| compound | space group | system | method | remark | result | experiment |
|---|---|---|---|---|---|---|
| a-H₂₁N₂₅Si₅₄ (2.555 g/cm3) | - | - | r2SCAN+rVV10 | a learned potential made the glass | lattice vibrational entropy at room temperature 1.52 k_B per atom; ZPE 117 meV/atom | - |
| Eu5O4(SeO3)2I3 | C2/m | - | r2SCAN | - | E above hull 0.0 meV/atom; energy of cohesion 4.64 eV/atom; DOS at EF 0.55 per eV per atom; band-structure Sommerfeld coefficient γ_band 25.8 mJ/(mol K²); density 6.28 g/cm^3; E_form (SOC) -2.248 eV/atom | - |
| orthorhombic PdCo₅Sc₆ | Cmmm | - | r2SCAN | - | E above hull 8 meV/atom; energy of cohesion 4.73 eV/atom; DOS at EF 0.36 per eV per atom; band-structure Sommerfeld coefficient γ_band 10.2 mJ/(mol K²); density 5.81 g/cm^3 | - |
| Cs2TcF6 | P-3m1 | - | r2SCAN | - | lattice vibrational entropy at 50 K 50.4 J/(mol K); lattice vibrational entropy at 100 K 119.7 J/(mol K); lattice vibrational entropy at 200 K 223.2 J/(mol K); lattice vibrational entropy at 298 K 297.0 J/(mol K); lattice vibrational entropy at 600 K 441.9 J/(mol K); lattice vibrational entropy at 1000 K 554.4 J/(mol K) | - |
| tetragonal RuCoSc₄ | P4/mmm | - | r2SCAN | - | E above hull 0.0 meV/atom; energy of cohesion 4.89 eV/atom; DOS at EF 0.33 per eV per atom; band-structure Sommerfeld coefficient γ_band 4.62 mJ/(mol K²); density 4.81 g/cm^3 | - |
| Y2CoPt3Ge4 | P-4m2 | - | r2SCAN | - | E above hull 13 meV/atom; energy of cohesion 5.41 eV/atom; DOS at EF 0.44 per eV per atom; band-structure Sommerfeld coefficient γ_band 10.4 mJ/(mol K²); density 10.31 g/cm^3; E_form (SOC) -0.845 eV/atom | - |
| Ba2ZnSb | Amm2 | - | r2SCAN+rVV10 | - | E above hull 135 meV/atom; energy of cohesion 3.02 eV/atom; DOS at EF 0.46 per eV per atom; band-structure Sommerfeld coefficient γ_band 4.32 mJ/(mol K²); density 5.20 g/cm^3; E_form (SOC) -0.789 eV/atom | - |
| Sr4Nb3O10 | I4/mmm | - | r2SCAN | - | E above hull 11 meV/atom; energy of cohesion 6.30 eV/atom; DOS at EF 0.24 per eV per atom; band-structure Sommerfeld coefficient γ_band 9.7 mJ/(mol K²); density 5.61 g/cm^3 | - |
| tetragonal copper bismuth oxide (Bi2CuO4) | I4cm | - | r2SCAN | - | CV,m at 50 K 36.4 J/(mol K); CV,m at 100 K 70.7 J/(mol K); CV,m at 200 K 118.3 J/(mol K); CV,m at 298 K 142.8 J/(mol K); CV,m at 600 K 165.2 J/(mol K); CV,m at 1000 K 170.8 J/(mol K) | - |
| La4SiO8 | Pnma | - | r2SCAN | - | CV,m at 50 K 51 J/(mol K); CV,m at 100 K 124 J/(mol K); CV,m at 200 K 213 J/(mol K); CV,m at 298 K 256 J/(mol K); CV,m at 600 K 303 J/(mol K); CV,m at 1000 K 316 J/(mol K) | - |
| hexagonal V₃Zr₂Si | P6₃/mmc | - | r2SCAN | - | E above hull 93 meV/atom; energy of cohesion 5.33 eV/atom; DOS at EF 0.63 per eV per atom; band-structure Sommerfeld coefficient γ_band 8.88 mJ/(mol K²); density 6.01 g/cm^3 | - |
| VTaGe | P-62m | - | PBEsol+DMFT | - | Sommerfeld constant 17.616 mJ/(mol K²) | - |
| trigonal Cu₄Pd₇Ti | P3̄m1 | - | r2SCAN | - | E above hull 73 meV/atom; energy of cohesion 4.31 eV/atom; DOS at EF 0.47 per eV per atom; band-structure Sommerfeld coefficient γ_band 13.3 mJ/(mol K²); density 10.42 g/cm^3 | - |
| orthorhombic YPS | Pnma | - | r2SCAN | - | lattice vibrational entropy at 50 K 4.5 J/(mol K); lattice vibrational entropy at 100 K 20.7 J/(mol K); lattice vibrational entropy at 200 K 54.6 J/(mol K); lattice vibrational entropy at 298 K 80.1 J/(mol K); lattice vibrational entropy at 600 K 129.3 J/(mol K); lattice vibrational entropy at 1000 K 166.8 J/(mol K) | - |
| La3AgSiS7 | P63 | - | r2SCAN | - | lattice vibrational entropy at 50 K 40 J/(mol K); lattice vibrational entropy at 100 K 124 J/(mol K); lattice vibrational entropy at 200 K 269 J/(mol K); lattice vibrational entropy at 298 K 372 J/(mol K); lattice vibrational entropy at 600 K 570 J/(mol K); lattice vibrational entropy at 1000 K 720 J/(mol K) | - |
| hexagonal NiVAs | P6̄2m | - | r2SCAN | - | E above hull 11 meV/atom; energy of cohesion 4.56 eV/atom; DOS at EF 0.80 per eV per atom; band-structure Sommerfeld coefficient γ_band 5.70 mJ/(mol K²); density 7.71 g/cm^3 | - |
| Sc3GaCN | P-3m1 | - | r2SCAN | - | E above hull 115 meV/atom; energy of cohesion 5.63 eV/atom; DOS at EF 0.44 per eV per atom; band-structure Sommerfeld coefficient γ_band 6.18 mJ/(mol K²); density 4.24 g/cm^3 | - |
| a-B₂O₃–SiO₂–CaO (22.7 mol% B₂O₃, 39.3 mol% SiO₂, 38 mol% CaO) | - | - | r2SCAN+rVV10 | a learned potential made the glass | lattice vibrational entropy at room temperature 1.86 k_B per atom; ZPE 102 meV/atom | - |
| tetragonal SnCdTl₂S₄ | I4̄2m | - | r2SCAN+rVV10 | - | CV,m at 50 K 90.4 J/(mol K); CV,m at 100 K 137.6 J/(mol K); CV,m at 200 K 176.0 J/(mol K); CV,m at 298 K 188.0 J/(mol K); CV,m at 600 K 196.8 J/(mol K); CV,m at 1000 K 198.4 J/(mol K) | - |
| tetragonal FeK₂F₄ | I4/mmm | - | r2SCAN+U | - | lattice vibrational entropy at 50 K 23.1 J/(mol K); lattice vibrational entropy at 100 K 74.9 J/(mol K); lattice vibrational entropy at 200 K 161.7 J/(mol K); lattice vibrational entropy at 298 K 222.6 J/(mol K); lattice vibrational entropy at 600 K 338.1 J/(mol K); lattice vibrational entropy at 1000 K 426.3 J/(mol K) | - |
| tetragonal ZnYGe₂ | I4/mmm | - | r2SCAN | - | E above hull 74 meV/atom; energy of cohesion 3.85 eV/atom; DOS at EF 0.29 per eV per atom; band-structure Sommerfeld coefficient γ_band 2.76 mJ/(mol K²); density 6.39 g/cm^3 | - |
| orthorhombic Zn₃Sr | Pmmn | - | r2SCAN | - | E above hull 14 meV/atom; energy of cohesion 1.79 eV/atom; DOS at EF 0.40 per eV per atom; band-structure Sommerfeld coefficient γ_band 3.76 mJ/(mol K²); density 5.30 g/cm^3 | - |
| Y3WB7 | Cmcm | - | r2SCAN | - | E above hull 0.0 meV/atom; energy of cohesion 6.42 eV/atom; DOS at EF 0.12 per eV per atom; band-structure Sommerfeld coefficient γ_band 3.2 mJ/(mol K²); density 6.64 g/cm^3; E_form (SOC) -0.631 eV/atom | - |
| Ni₅GeAs₂ | - | (001)-oriented slab, about 11 Å thick (on the ordered crystal's own axes), with P for the outermost As | PBEsol+DMFT | - | Sommerfeld constant 10.848 mJ/(mol K²) | - |
| rhombohedral Rh₄MgY₃ | R3̄m | - | r2SCAN | - | E above hull 0.0 meV/atom; energy of cohesion 5.28 eV/atom; DOS at EF 0.34 per eV per atom; band-structure Sommerfeld coefficient γ_band 6.48 mJ/(mol K²); density 7.80 g/cm^3 | - |
| CNb2 | P-3m1 | - | PBEsol+DMFT | - | Sommerfeld constant 2.898 mJ/(mol K²) | NbC0.5 (alloy, orthorhombic): Sommerfeld coefficient 0.839 mJ/(mol K²) |
| hexagonal La₃Ba₂Si₇ | P6̄2m | - | r2SCAN | - | E above hull 14 meV/atom; energy of cohesion 4.71 eV/atom; DOS at EF 0.52 per eV per atom; band-structure Sommerfeld coefficient γ_band 14.6 mJ/(mol K²); density 4.72 g/cm^3 | - |
| Ba3SrMg4F16 | Cm | - | r2SCAN | - | lattice vibrational entropy at 50 K 60 J/(mol K); lattice vibrational entropy at 100 K 182 J/(mol K); lattice vibrational entropy at 200 K 430 J/(mol K); lattice vibrational entropy at 298 K 622 J/(mol K); lattice vibrational entropy at 600 K 1008 J/(mol K); lattice vibrational entropy at 1000 K 1306 J/(mol K) | - |
| cubic CaMg₃ | Pm3̄m | - | PBEsol | - | frequency of the lowest Γ-point optical mode (negative values denote imaginary frequencies) 143.2 cm-1; mean linear thermal expansivity at room temperature 23.60 ppm/K; thermodynamic Grüneisen parameter γth at room temperature 1.434; constant-pressure heat capacity (Cp) at room temperature 100.08 J/(mol K); S(298.15 K) 141.84 J/(mol K) | - |
| monoclinic Zr₄Sr₄O₁₁ | Pm | - | r2SCAN | - | CV,m at 50 K 80 J/(mol K); CV,m at 100 K 200 J/(mol K); CV,m at 200 K 334 J/(mol K); CV,m at 298 K 395 J/(mol K); CV,m at 600 K 450 J/(mol K); CV,m at 1000 K 466 J/(mol K) | - |
| SrB4O7 | Pmn21 | - | r2SCAN | - | CV,m at 50 K 13 J/(mol K); CV,m at 100 K 42 J/(mol K); CV,m at 200 K 101 J/(mol K); CV,m at 298 K 152 J/(mol K); CV,m at 600 K 240 J/(mol K); CV,m at 1000 K 275 J/(mol K) | - |
| PuCBr | C2/m | - | r2SCAN+rVV10 | - | E above hull 0.0 meV/atom; energy of cohesion 5.41 eV/atom; DOS at EF 0.15 per eV per atom; band-structure Sommerfeld coefficient γ_band 1.05 mJ/(mol K²); density 8.57 g/cm^3; E_form (SOC) -1.114 eV/atom | - |